Simulation summary

Task: estimate the r2SCAN+U shifted to the HSE06 gap result for SrNi3(CO3)4 (R32).
Answer: n∞ 1.75, high-frequency relative permittivity 3.07, 589 nm refractive index 1.77, static electronic birefringence 0.191, birefringence at a wavelength of 589 nm 0.203 and Abbe coefficient 48

Q: What does r2SCAN+rVV10 shifted to the HSE06 gap give for C13H12Cl2N4OPb (P-1)?
A: The n∞ is 1.91, the high-frequency relative permittivity is 3.63, the 589 nm refractive index is 1.99, the static electronic birefringence is 0.437, the birefringence at a wavelength of 589 nm is 0.538 and the Abbe coefficient is 13.

Task: estimate the r2SCAN+rVV10 shifted to the HSE06 gap result for CaCs₂Cl₃F (Immm).
Answer: n∞ 1.61, high-frequency relative permittivity 2.60, 589 nm refractive index 1.63, static electronic birefringence 0.020, birefringence at a wavelength of 589 nm 0.021 and Abbe coefficient 52

Q: What does r2SCAN+rVV10 shifted to the HSE06 gap give for C₈H₁₇BrN₂ (P2₁)?
A: The n∞ is 1.65, the high-frequency relative permittivity is 2.72, the 589 nm refractive index is 1.67, the static electronic birefringence is 0.004, the birefringence at a wavelength of 589 nm is 0.004 and the Abbe coefficient is 52.

Q: What does r2SCAN+rVV10 shifted to the HSE06 gap give for MnMg₃Te₄ (Pmn2₁)?
A: The n∞ is 2.29, the high-frequency relative permittivity is 5.23, the 589 nm refractive index is 2.42, the static electronic birefringence is 0.018, the birefringence at a wavelength of 589 nm is 0.023 and the Abbe coefficient is 13.

Task: estimate the r2SCAN+rVV10 shifted to the HSE06 gap result for RbCsGeOS₂ (C2/m).
Answer: n∞ 1.83, high-frequency relative permittivity 3.34, 589 nm refractive index 1.87, static electronic birefringence 0.191, birefringence at a wavelength of 589 nm 0.220 and Abbe coefficient 26

Q: What does r2SCAN shifted to the HSE06 gap give for SrZn3(CO3)4 (R32)?
A: The n∞ is 1.71, the high-frequency relative permittivity is 2.92, the 589 nm refractive index is 1.73, the static electronic birefringence is 0.179, the birefringence at a wavelength of 589 nm is 0.188 and the Abbe coefficient is 61.

Task: estimate the r2SCAN+rVV10 shifted to the HSE06 gap result for ZrGa₂Cl₆ (P2₁/c).
Answer: n∞ 2.06, high-frequency relative permittivity 4.26, 589 nm refractive index 2.16, static electronic birefringence 0.043, birefringence at a wavelength of 589 nm 0.066 and Abbe coefficient 15

Task: estimate the r2SCAN+rVV10 shifted to the HSE06 gap result for C₄₀H₃₂N₂O₂ (C2).
Answer: n∞ 1.88, high-frequency relative permittivity 3.52, 589 nm refractive index 1.96, static electronic birefringence 0.219, birefringence at a wavelength of 589 nm 0.257 and Abbe coefficient 13

Task: estimate the r2SCAN shifted to the HSE06 gap result for BaCuZnF7 (P21/c).
Answer: n∞ 1.66, high-frequency relative permittivity 2.77, 589 nm refractive index 1.71, static electronic birefringence 0.025, birefringence at a wavelength of 589 nm 0.032 and Abbe coefficient 15

Task: estimate the r2SCAN+rVV10 shifted to the HSE06 gap result for BiCe₂Cs₃Te₆ (C2/m).
Answer: n∞ 2.36, high-frequency relative permittivity 5.59, 589 nm refractive index 2.50, static electronic birefringence 0.124, birefringence at a wavelength of 589 nm 0.161 and Abbe coefficient 13

Experiment gives VO(SO4) (phase not stated) a refractive index of 1.778 (at 589 nm, middle principal value).
Task: estimate the r2SCAN+U shifted to the HSE06 gap result for β-VO(SO4) (Pnma).
Answer: n∞ 1.85, high-frequency relative permittivity 3.42, 589 nm refractive index 1.89, static electronic birefringence 0.275, birefringence at a wavelength of 589 nm 0.302 and Abbe coefficient 32

Task: estimate the r2SCAN+rVV10 shifted to the HSE06 gap result for C13H21ClO4 (P-1).
Answer: n∞ 1.60, high-frequency relative permittivity 2.55, 589 nm refractive index 1.61, static electronic birefringence 0.065, birefringence at a wavelength of 589 nm 0.068 and Abbe coefficient 64

Task: estimate the r2SCAN shifted to the HSE06 gap result for IrK₃O₅ (P3₁21).
Answer: n∞ 1.99, high-frequency relative permittivity 3.97, 589 nm refractive index 2.21, static electronic birefringence 0.042, birefringence at a wavelength of 589 nm 0.113 and direct absorption edge (α = 1 μm⁻¹) 2.29 eV

In the lab, Pu2RbCl7 (phase not stated) shows a refractive index of 1.8 (at 589 nm).
Q: What does r2SCAN+rVV10 shifted to the HSE06 gap give for Pu₂RbCl₇ (Cmmm)?
A: The n∞ is 1.69, the high-frequency relative permittivity is 2.86, the 589 nm refractive index is 1.71, the static electronic birefringence is 0.028, the birefringence at a wavelength of 589 nm is 0.033 and the Abbe coefficient is 38.

Task: estimate the r2SCAN+U shifted to the HSE06 gap result for LiMnCO₇S (P2₁).
Answer: n∞ 1.66, high-frequency relative permittivity 2.75, 589 nm refractive index 1.70, static electronic birefringence 0.288, birefringence at a wavelength of 589 nm 0.346 and Abbe coefficient 20